{"formula": "wurtzite GaP", "sg": "P6_3mc", "xc": "SevenNet-0+D3(BJ) (machine-learned potential)", "unit cell volume (Z = 2) [Å³]": 80.56, "volume per atom [Å³]": 20.14}
{"formula": "InAl2As3", "sg": "Cc", "xc": "r²SCAN+rVV10", "cell volume V (24 atoms) [Å³]": 583.9, "volume per atom [Å³]": 24.33}
{"formula": "monoclinic francium copper silver phosphide Fr3CuAg2P2", "sg": "C2/m", "xc": "DFT (PBEsol)", "unit-cell volume (Z = 2) [Å³]": 489.4, "volume per atom [Å³]": 30.59}
{"formula": "tetragonal Ti-W-Rh-Co compound TiWRh3Co3", "sg": "P-4m2", "xc": "SevenNet-0 (machine-learned potential)", "unit-cell volume (8 atoms) [Å³]": 105.7}
{"formula": "cubic barium ruthenium tin oxide Ba2RuSnO6", "sg": "Fm-3m", "xc": "DFT (PBE)", "conventional cell volume (40 atoms) [Å³]": 564.1, "volume per atom [Å³]": 14.10}
{"formula": "orthorhombic titanium boride Ti3B", "sg": "Cmcm", "xc": "DFT (r2SCAN)", "unit cell volume (16 atoms) [Å³]": 226.6}
{"formula": "monoclinic Al6GaNP6", "sg": "Cm", "xc": "DFT (PBEsol)", "volume of the unit cell (Z = 2) [Å³]": 520.7}
{"formula": "LiC6", "sg": "P6/mmm", "xc": "DFT (PBEsol)", "unit cell volume [Å³]": 58.82, "number of formula units Z": 1, "volume per atom [Å³]": 8.403}
{"formula": "tetragonal Ta-Ru-Ni compound Ta2RuNi", "sg": "P4/mmm", "xc": "DFT (PBEsol)", "volume of the unit cell [Å³]": 58.66, "number of atoms in the cell": 4}
{"formula": "cubic Fe-Rh compound Fe3Rh", "sg": "Pm-3m", "xc": "hybrid DFT (HSE06)", "remark": "not the ground state", "conventional cell volume (Z = 1) [Å³]": 53.30, "volume per atom [Å³]": 13.32}
{"formula": "monoclinic barium strontium yttrium fluoride BaSrY2F10", "sg": "C2/m", "xc": "DFT (PBEsol)", "cell volume V [Å³]": 564.9, "number of formula units Z": 2}
{"formula": "monoclinic yttrium gallium aluminum nitride YGaAl4N6", "sg": "Cm", "xc": "DFT (PBEsol)", "unit-cell volume [Å³]": 280.7, "number of atoms in the cell": 24}
{"formula": "CdNb2O6", "sg": "C2/m", "xc": "hybrid DFT (HSE06)", "conventional cell volume [Å³]": 240.6, "number of formula units Z": 2, "volume per atom [Å³]": 13.36}
{"formula": "hexagonal tantalum sulfide TaS", "sg": "P-6m2", "xc": "DFT (r2SCAN)", "cell volume (2 atoms) [Å³]": 30.68}
{"formula": "monoclinic lithium chromium rhenium oxide Li4CrReO6", "sg": "C2", "xc": "r²SCAN+U", "unit cell volume (24 atoms) [Å³]": 213.4, "volume per atom [Å³]": 8.890}
{"formula": "Zr3MoN5", "sg": "P63/mcm", "xc": "DFT (r2SCAN)", "volume of the conventional unit cell [Å³]": 201.2, "number of atoms in the cell": 18, "volume per atom [Å³]": 11.18}
{"formula": "monoclinic MoLiP2O8", "sg": "P2_1/c", "xc": "CHGNet 0.3.0 (machine-learned potential)", "volume of the unit cell (Z = 2) [Å³]": 304.0}
{"formula": "Ta3C2", "sg": "R-3m", "xc": "r²SCAN+rVV10", "cell volume (hexagonal axes, 15 atoms) [Å³]": 189.6, "volume per atom [Å³]": 12.64}
{"formula": "tetragonal Au-Cu compound Au3Cu", "sg": "I4/mmm", "xc": "DFT (PBEsol)", "volume of the conventional unit cell (Z = 2) [Å³]": 125.7}
{"formula": "CuPt-ordered InAlP2", "sg": "R3m", "xc": "DFT (r2SCAN)", "unit cell volume (hexagonal axes, 12 atoms) [Å³]": 275.7}
{"formula": "orthorhombic scandium silicide Sc2Si", "sg": "Pnma", "xc": "DFT (r2SCAN)", "volume of the unit cell (Z = 4) [Å³]": 245.2}
{"formula": "K2MoO4", "sg": "Fd-3m", "xc": "PET-OMAD-S (machine-learned potential)", "unit-cell volume (56 atoms) [Å³]": 967.0}
{"formula": "diopside (MgCaSi2O6)", "xc": "rigid-ion Morse (force field)", "cell volume (40 atoms) [Å³]": 450.9, "volume per atom [Å³]": 11.27}
{"formula": "tetragonal ZrGeO4", "sg": "P4/nbm", "xc": "SevenNet-0 (machine-learned potential)", "unit-cell volume (12 atoms) [Å³]": 128.8}
{"formula": "monoclinic zirconium tin antimonide Zr2SnSb3", "sg": "P2_1/m", "xc": "DFT (r2SCAN)", "conventional cell volume (12 atoms) [Å³]": 289.4}
{"formula": "monoclinic cadmium iridium oxide Cd3IrO6", "sg": "P2/c", "xc": "DFT (r2SCAN)", "volume of the unit cell [Å³]": 497.6, "number of atoms in the cell": 40, "volume per atom [Å³]": 12.44}
{"formula": "tetragonal La-Ag-Li-Zn compound La10Ag8LiZn", "sg": "I4/mmm", "xc": "DFT (PBEsol)", "unit cell volume (Z = 2) [Å³]": 1055}
{"formula": "trigonal tantalum hafnium carbide TaHfC", "sg": "P3m1", "xc": "revTPSS", "cell volume V (Z = 1) [Å³]": 44.02, "volume per atom [Å³]": 14.67}
{"formula": "rhombohedral RbTaB2O6", "sg": "R-3", "xc": "DFT (r2SCAN)", "unit cell volume (hexagonal axes) [Å³]": 395.4, "number of atoms in the cell": 30}
{"formula": "HfMnGe", "sg": "P-62m", "xc": "PET-OMat-S (machine-learned potential)", "unit cell volume [Å³]": 143.3, "number of formula units Z": 3}
{"formula": "karelianite (V2O3)", "xc": "r²SCAN+rVV10", "volume of the unit cell (hexagonal axes) [Å³]": 298.0, "number of formula units Z": 6, "volume per atom [Å³]": 9.932}
{"formula": "monoclinic Sn2HgMgAs2P2", "sg": "C2", "xc": "DFT (r2SCAN)", "volume of the unit cell (16 atoms) [Å³]": 424.9, "volume per atom [Å³]": 26.56}